Simulation summary

| formula | space group | functional | result |
|---|---|---|---|
| cubic Co5 Zr1 | F-43m | r2SCAN | unit cell volume (24 atoms) 303.6 Å³ |
| orthorhombic Cd2 F7 K2 | Cmmm | r2SCAN | unit cell volume 352.0 Å³; number of formula units Z 2; volume per atom 16.00 Å³ |
| Cu4Zn3 | R-3m | r2SCAN | unit cell volume (hexagonal axes) 257.9 Å³; number of formula units Z 3 |
| hexagonal Ga1 U1 | P-6m2 | LDA | unit cell volume 35.30 Å³; number of formula units Z 1 |
| tetragonal Ru4 Ti5 V1 | P4/mmm | r2SCAN | unit cell volume (10 atoms) 147.0 Å³ |
| orthorhombic Ba1 Cd1 O1 S1 | Cmcm | HSE06 | unit cell volume (16 atoms) 348.2 Å³; volume per atom 21.76 Å³ |
| triclinic Fe11 O12 | P-1 | r²SCAN+U | unit cell volume 237.6 Å³; number of atoms in the cell 23 |
| Ba3SSe2 | P-3m1 | PBEsol | unit cell volume 205.3 Å³; number of formula units Z 1 |
| orthorhombic Cu2 O11 Te2 W4 | Cmcm | r2SCAN | unit cell volume 1208 Å³; number of atoms in the cell 76 |
| Ta5Pt | Cmmm | MACE-MPA-0 (machine-learned potential) | unit cell volume (12 atoms) 213.7 Å³; volume per atom 17.81 Å³ |
| tetragonal Bi4 O3 Sr9 | I4mm | r2SCAN | unit cell volume (Z = 2) 971.5 Å³ |
| hexagonal Co3 Ge1 Hf3 Si2 | P-6 | MACE-MPA-0 (machine-learned potential) | unit cell volume (Z = 1) 133.1 Å³; volume per atom 14.79 Å³ |
| monoclinic Fe1 K1 S3 Ta1 | P21/m | r2SCAN | unit cell volume (12 atoms) 246.8 Å³; volume per atom 20.57 Å³ |
| trigonal Ga3 In1 Te4 | P3m1 | PBE+rVV10L | unit cell volume (8 atoms) 258.3 Å³ |
| VTaC | R3m | LDA | unit cell volume (hexagonal axes, Z = 3) 108.6 Å³ |
| monoclinic Ge7 Si1 | Cm | PBEsol | unit cell volume 358.2 Å³; number of formula units Z 2 |
| monoclinic O4 Ti1 Zr1 | P21 | r²SCAN+rVV10 | unit cell volume 127.0 Å³; number of atoms in the cell 12 |
| hexagonal Ni7 Ta1 | P-6m2 | PBEsol | unit cell volume 89.22 Å³; number of atoms in the cell 8; volume per atom 11.15 Å³ |
| monoclinic CuO | - | r²SCAN+rVV10 | unit cell volume 85.20 Å³; number of atoms in the cell 8 |
| tetragonal La1 Ru2 Si2 | I4/mmm | PBE | unit cell volume (10 atoms) 179.5 Å³; volume per atom 17.95 Å³ |
| Ti2AlC | R-3m | PBEsol | unit cell volume (hexagonal axes) 164.3 Å³; number of atoms in the cell 12 |
| spinel CuCo2Se4 | Fd-3m | LDA | unit cell volume (56 atoms) 928.6 Å³; volume per atom 16.58 Å³ |
| MoCoSi | P4/nmm | r²SCAN-L | unit cell volume 75.87 Å³; number of formula units Z 2 |
| cubic Al4 P3 Sb1 | P-43m | r2SCAN | unit cell volume 180.5 Å³; number of atoms in the cell 8 |
| cubic F6 Rb2 Si1 | Fm-3m | PBEsol+D3 | unit cell volume 558.2 Å³; number of atoms in the cell 36; volume per atom 15.50 Å³ |
| monoclinic Hf2 Se3 | Cc | r2SCAN | unit cell volume (Z = 8) 900.0 Å³ |
| hexagonal B2 Sr1 | P6/mmm | r2SCAN | unit cell volume 41.94 Å³; number of formula units Z 1 |
| CsRh4Pd6Zn4As4 | I4/mmm | r²SCAN+rVV10 | unit cell volume 647.9 Å³; number of atoms in the cell 38 |
| MgAu8Ge2 | C2/m | r2SCAN | unit cell volume (Z = 2) 403.7 Å³; volume per atom 18.35 Å³ |
| BiCuO2 | P21/m | r²SCAN+U | unit cell volume (Z = 2) 129.8 Å³ |
| tetragonal O6 P4 S4 | I-4c2 | r²SCAN+rVV10 | unit cell volume (Z = 4) 1062 Å³; volume per atom 18.96 Å³ |
| monoclinic Ga4 Se7 Sn1 | Pc | BLYP | unit cell volume (24 atoms) 738.0 Å³ |